{"compound": "tetragonal PdCo4Sc5", "space_group": "#123", "system": "-3% biaxial (001) strain at constant perpendicular cell length", "method": "MACE-MPA-0 (machine-learned potential)", "strain energy Es [meV atom⁻¹]": 26.61, "average in-plane stress (σxx + σyy)/2 (tensile > 0) [GPa]": -9.639}
{"compound": "rhombohedral BiCsSeS", "space_group": "#160", "method": "r2SCAN+rVV10", "E_hull [meV atom⁻¹]": 15, "atomization energy per atom [eV atom⁻¹]": 3.19, "crystallographic density Dx [g/cm³]": 5.92, "heat of formation with spin-orbit effects included [eV atom⁻¹]": -0.833}
{"compound": "monoclinic PtSr3N2S2", "space_group": "#14", "method": "r²SCAN", "site magnetic moment (max.) [Bohr magnetons]": 0.10, "magnetic polarization J [T]": 0.01, "magnitude of the spin polarization at the Fermi level [%]": 6, "magnetic energy difference ΔE = E_other − EFM (lowest-energy other order) [meV per magnetic atom]": 28}
{"compound": "tetragonal SnZn2Rh4V", "space_group": "#123", "system": "Sn-119 Moessbauer spectrometry", "method": "r²SCAN", "tin isomer shift referenced to SnO2 or CaSnO3 [mm/s]": 1.27, "Sn quadrupole splitting [mm/s]": 0.00, "principal EFG component Vzz at the Sn site [×10²¹ V/m²]": -0.029, "ηQ(Sn)": 0.00}
{"compound": "trigonal ScSrKCl6", "space_group": "#163", "method": "r2SCAN+rVV10", "electron effective mass for density of states calculations [m_0]": 31, "300 K effective density of conduction-band states NC [per cm³]": 4.4e+21, "CB1–CB2 separation [eV]": 0.00, "hole effective mass [m_0]": 5.7, "hole density-of-states effective mass [m_0]": 11, "valence band effective density of states Nv at 300 K [per cm³]": 9.5e+20}
{"compound": "monoclinic GaK3S3", "space_group": "#14", "method": "r2SCAN+rVV10", "specific heat at constant volume at 298 K [J g⁻¹ K⁻¹]": 0.578}
{"compound": "monoclinic AlCu2Pt8", "space_group": "#12", "method": "r²SCAN", "real dielectric function ε1(633 nm)": -15, "dielectric loss factor ε″ at 633 nm wavelength": 30}
{"compound": "rhombohedral Zr3O", "space_group": "#155", "system": "neutral missing O atom, O-rich growth conditions, 6c site at fractional coordinates (0, 0, 0.21)", "method": "r²SCAN", "energy of formation [eV]": 6.1}
{"compound": "orthorhombic Ni2TiZr", "space_group": "#38", "method": "r²SCAN", "product of resistivity and electron mean free path along the least favourable axis [×10⁻¹⁶ Ω m²]": 19.7}
{"compound": "monoclinic HgCu2GeSe2S2", "space_group": "#5", "system": "CB electrons", "method": "HSE06+SOC", "thermopower at 900 K for a doping level of 1e+18 cm⁻³ [uV/K]": -354, "thermopower at 900 K for a doping level of 1e+19 cm⁻³ [uV/K]": -192, "thermopower at 900 K for a doping level of 1e+20 cm⁻³ [uV/K]": -102}
{"compound": "monoclinic RaLi4B2N4", "space_group": "#15", "method": "r²SCAN", "average Bader charge of Li [e]": 0.88, "average Bader charge of Ra [e]": 1.51, "average Bader charge of B [e]": 2.09, "average Bader charge of N [e]": -2.30}
{"compound": "MgPd2Sn", "space_group": "Fm-3m", "system": "spin-orbit: if heavy", "method": "the Boltzmann equation for a metal (r2SCAN, scaled by Ziman's formula, with PBEsol's spin-orbit correction)", "phonon-limited resistivity at 77 K from the Ziman formula (r2SCAN, including any spin-orbit correction) [μΩ-cm]": 2.17}